Within r2SCAN+D4, zirconium dichloride [#12] is found to have a volume of the conventional unit cell of 809.6 Å³, a number of formula units Z of 12 and a volume per atom of 22.49 Å³.
Tl3BiF6 [P21/c] was studied in DFT-r2SCAN, where its unit cell volume (Z = 2) equals 421.8 Å³.
Within r2SCAN+rVV10, Ni2AlSe4 [P-3m1] is found to have a volume of the conventional unit cell (Z = 2) of 270.5 Å³ and a volume per atom of 19.32 Å³.
Within DFT-PBE, TaVO5 [Pmm2] is found to have a conventional cell volume (Z = 2) of 186.2 Å³.
Within DFT (LDA), RuNb3 [#71] is found to have a cell volume V of 130.2 Å³, a number of atoms in the cell of 8 and a volume per atom of 16.28 Å³.
Within MACE-MPA-0 (machine-learned potential), CoFe [#166] is found to have a conventional cell volume (hexagonal axes, Z = 3) of 69.97 Å³.
NbTaRb6Se6Te2 [#8] was studied in DFT-HSE06, where its volume of the conventional unit cell equals 1250 Å³, its number of atoms in the cell equals 32 and its volume per atom equals 39.06 Å³.
Within DFT-PBEsol, AgCu5 [#216] is found to have a cell volume (Z = 4) of 303.2 Å³.
Sn4In2Ru4Gd [#121] was studied in PBE+U, where its cell volume V (Z = 2) equals 478.9 Å³.
Ca2SiB7 [Pmc21] was studied in DFT-r2SCAN, where its unit cell volume (20 atoms) equals 231.0 Å³.
Ir2SrB2 [#70] was studied in DFT-PBEsol, where its conventional cell volume equals 602.2 Å³ and its number of formula units Z equals 8.
orthorhombic nickel germanide was studied in PET-OMat-S (machine-learned potential), where its unit cell volume (8 atoms) equals 109.1 Å³.
ordered ScP0.5As0.5 [#166] was studied in r2SCAN-L, where its volume of the unit cell (hexagonal axes) equals 234.5 Å³, its number of atoms in the cell equals 12 and its volume per atom equals 19.54 Å³.
Within PET-OMat-S (machine-learned potential), Ag3NbS2Te2 [C2] is found to have a volume of the conventional unit cell (Z = 2) of 447.8 Å³.
Within r2SCAN+rVV10, CuTiZr2 [#123] is found to have a conventional cell volume of 74.15 Å³ and a number of formula units Z of 1.
Within PET-OMat-S (machine-learned potential), ordered Hf0.2Ti0.8N [#71] is found to have a volume of the conventional unit cell of 201.8 Å³ and a number of atoms in the cell of 20.
In2NiPd [#225] was studied in DFT-PBEsol, where its volume of the conventional unit cell equals 258.3 Å³ and its number of formula units Z equals 4.
Within r2SCAN+rVV10, NbCa4Li10NaSi4S20 [#5] is found to have a cell volume V (80 atoms) of 1566 Å³ and a volume per atom of 19.57 Å³.
Within DFT-PBE, RuWP [#62] is found to have a cell volume V of 164.0 Å³ and a number of formula units Z of 4.
Ni8PdPt3Ir4O32 [Pmm2] was studied in DFT-r2SCAN, where its unit cell volume (48 atoms) equals 487.2 Å³ and its volume per atom equals 10.15 Å³.
Within DFT-HSE06, Na2TlNbO4 [I-42m] is found to have a unit cell volume (Z = 2) of 271.3 Å³.
PdTi austenite was studied in AM05, where its unit cell volume (2 atoms) equals 30.65 Å³ and its volume per atom equals 15.33 Å³.
HfYLu2N4 [#123] was studied in DFT-r2SCAN, where its unit-cell volume (8 atoms) equals 104.6 Å³ and its volume per atom equals 13.08 Å³.
Within MACE-MPA-0 (machine-learned potential), TiZr2VN4 [#65] is found to have a volume of the conventional unit cell (Z = 2) of 175.1 Å³.